Compound	Method	Computed difference between the lowest direct and fundamental band gaps (E_dir − E_g) in DD-RSH-CAM [eV]
stannite-type Cu₂MgSnS₄	DD-RSH-CAM with spin-orbit coupling	0.00